First-principles data

GaBi (C2/m) by r2SCAN+rVV10 => energy above hull (E_hull) 122 meV atom⁻¹, cohesive energy Ec 2.67 eV per atom, density of states at the Fermi energy 0.40 per eV per atom, bare Sommerfeld coefficient 1.86 mJ/(mol K²), theoretical density 8.78 g/cm3, formation energy per atom including spin-orbit coupling 0.129 eV per atom
Gd2W4O15 (P2_1/c) by harmonic phonons (r2SCAN+U, with PBEsol+U's Born charges) => ω_upper/ω_lower of the lowest-lying phonon gap (r2SCAN+U, 1 if none) 1.03, E_ZPE (r²SCAN+U) 69.7 meV atom⁻¹, lattice vibrational entropy at 298 K from r²SCAN+U harmonic phonons 491 J/(mol K), CV at 298 K (harmonic, r²SCAN+U) 391 J/(mol K)
RhHg2 (P4/mmm) by DFT (r2SCAN) => constant-volume heat capacity at 50 K 39.3 J/(mol K), constant-volume heat capacity at 100 K 60.3 J/(mol K), constant-volume heat capacity at 200 K 70.5 J/(mol K), constant-volume heat capacity at 298 K 72.9 J/(mol K), constant-volume heat capacity at 600 K 74.4 J/(mol K), constant-volume heat capacity at 1000 K 74.7 J/(mol K)
Mg4ScS5 (I4/mmm) by DFT (r2SCAN) => energy above hull (E_hull) 41 meV atom⁻¹, cohesive energy Ec 4.29 eV per atom, density of states at the Fermi energy 0.16 per eV per atom, bare Sommerfeld coefficient 3.9 mJ/(mol K²), theoretical density 2.84 g/cm3
ordered In0.875Ga0.125 (Fm-3m) by DFT (r2SCAN) => cohesive energy Ec 2.42 eV per atom, density of states at the Fermi energy 0.49 per eV per atom, bare Sommerfeld coefficient 1.15 mJ/(mol K²), theoretical density 7.18 g/cm3
α-Ta2C by PBEsol+DMFT at 600 K with a fixed double counting => spectral weight on magnetic ions normalised to the total at the poorer edge of the DMFT energy gap, assigned 0 if there is no gap or a broad band sets it 0.00 %, electronic heat capacity coefficient by DMFT 1.68 mJ/(mol K²)
Sr3Si5 (P-62m) by DFT (r2SCAN) => energy above hull (E_hull) 12 meV atom⁻¹, cohesive energy Ec 4.03 eV per atom, density of states at the Fermi energy 0.35 per eV per atom, bare Sommerfeld coefficient 6.48 mJ/(mol K²), theoretical density 3.29 g/cm3
ordered W0.5Mo0.5Rh (Pmm2) by DFT (r2SCAN) => energy above hull (E_hull) 28 meV atom⁻¹, cohesive energy Ec 6.29 eV per atom, density of states at the Fermi energy 0.71 per eV per atom, bare Sommerfeld coefficient 3.36 mJ/(mol K²), theoretical density 13.86 g/cm3, formation energy per atom including spin-orbit coupling -0.162 eV per atom
Bi2SiO5 (Cmc21) by DFT (r2SCAN) => constant-volume heat capacity at 50 K 37.6 J/(mol K), constant-volume heat capacity at 100 K 74.4 J/(mol K), constant-volume heat capacity at 200 K 123.2 J/(mol K), constant-volume heat capacity at 298 K 150.4 J/(mol K), constant-volume heat capacity at 600 K 182.4 J/(mol K), constant-volume heat capacity at 1000 K 192.8 J/(mol K)
Ni3Cu2Ge (Cmmm) by DFT (r2SCAN) => energy above hull (E_hull) 58 meV atom⁻¹, cohesive energy Ec 4.38 eV per atom, density of states at the Fermi energy 0.36 per eV per atom, bare Sommerfeld coefficient 5.16 mJ/(mol K²), theoretical density 9.28 g/cm3
MgB12C2 (Imma) by DFT (r2SCAN) => constant-volume heat capacity at 50 K 3 J/(mol K), constant-volume heat capacity at 100 K 21 J/(mol K), constant-volume heat capacity at 200 K 86 J/(mol K), constant-volume heat capacity at 298 K 160 J/(mol K), constant-volume heat capacity at 600 K 290 J/(mol K), constant-volume heat capacity at 1000 K 340 J/(mol K)
Mn2ScInO6 (R3) by r2SCAN+U => constant-volume heat capacity at 50 K 20 J/(mol K), constant-volume heat capacity at 100 K 68 J/(mol K), constant-volume heat capacity at 200 K 152 J/(mol K), constant-volume heat capacity at 298 K 194 J/(mol K), constant-volume heat capacity at 600 K 233 J/(mol K), constant-volume heat capacity at 1000 K 243 J/(mol K)
BaNdGaO4 (P2_12_12_1) by DFT (r2SCAN) => phonon entropy at 50 K 14.7 J/(mol K), phonon entropy at 100 K 51.8 J/(mol K), phonon entropy at 200 K 120.4 J/(mol K), phonon entropy at 298 K 174.3 J/(mol K), phonon entropy at 600 K 283.5 J/(mol K), phonon entropy at 1000 K 369.6 J/(mol K)
ordered In0.25Ga0.5Al0.25As (I-4) by DFT (PBEsol) => frequency of the lowest Γ-point optical mode (negative values denote imaginary frequencies) 66.84 1/cm, coefficient of linear expansion at 300 K averaged over the three principal axes 4.989 ppm/°C, mode-averaged Grüneisen parameter at T = 300 K 0.620, CP(T = 300 K) 46.36 J/(mol K), entropy at 298.15 K 66.38 J/(mol K)
Ru3Pt2NiAl2 (P4/mmm) by PBEsol+DMFT => Sommerfeld coefficient γ 20.152 mJ/(mol K²)
Sc4Ge2N (I4/mmm) by DFT (r2SCAN) => energy above hull (E_hull) 61 meV atom⁻¹, cohesive energy Ec 5.32 eV per atom, density of states at the Fermi energy 0.70 per eV per atom, bare Sommerfeld coefficient 11.48 mJ/(mol K²), theoretical density 4.40 g/cm3
IrO(PO4) (C2/c) by DFT (r2SCAN) => energy above hull (E_hull) 7 meV atom⁻¹, cohesive energy Ec 5.03 eV per atom, density of states at the Fermi energy 0.24 per eV per atom, bare Sommerfeld coefficient 3.99 mJ/(mol K²), theoretical density 6.01 g/cm3, formation energy per atom including spin-orbit coupling -1.519 eV per atom
SiAs4Se8 (F-43m) by r2SCAN+rVV10 => phonon entropy at 50 K 79 J/(mol K), phonon entropy at 100 K 203 J/(mol K), phonon entropy at 200 K 385 J/(mol K), phonon entropy at 298 K 504 J/(mol K), phonon entropy at 600 K 724 J/(mol K), phonon entropy at 1000 K 889 J/(mol K)
BaP4Te2 (Pnma) by r2SCAN+rVV10 => constant-volume heat capacity at 50 K 60.9 J/(mol K), constant-volume heat capacity at 100 K 100.1 J/(mol K), constant-volume heat capacity at 200 K 139.3 J/(mol K), constant-volume heat capacity at 298 K 156.1 J/(mol K), constant-volume heat capacity at 600 K 169.4 J/(mol K), constant-volume heat capacity at 1000 K 172.9 J/(mol K)
Ag3In with bismuth occupying 2 out of 5 indium sites by DFT (r2SCAN) => volume change on formation from the elements -6.58 %, formation energy 0.0217 eV/atom, E_hull (compound itself excluded from the hull) 0.049 eV/atom
alpha-Zr (P63/mmc) by r2SCAN with the coupling to phonons => electronic heat capacity coefficient calculated with r2SCAN, after any correction for spin-orbit interaction 2.62 mJ/(mol K²); vs measured: Sommerfeld coefficient = 2.8 mJ/(mol K²) (hex)
amorphous ZnO–SiO2–SnO2 (56 mol% ZnO, 30 mol% SiO2, 14 mol% SnO2) by r2SCAN+rVV10 (remark: a learned potential made the glass) => vibrational entropy (300 K) 2.36 k_B per atom, zero-point vibrational energy 76.4 meV atom⁻¹
Y2AuGa3 (Fmmm) by DFT (r2SCAN) => energy above hull (E_hull) 29 meV atom⁻¹, cohesive energy Ec 4.18 eV per atom, density of states at the Fermi energy 0.44 per eV per atom, bare Sommerfeld coefficient 6.24 mJ/(mol K²), theoretical density 7.77 g/cm3, formation energy per atom including spin-orbit coupling -0.832 eV per atom
Mg2RuCu (P4/mmm) by PBEsol+DMFT => Sommerfeld coefficient γ 4.976 mJ/(mol K²)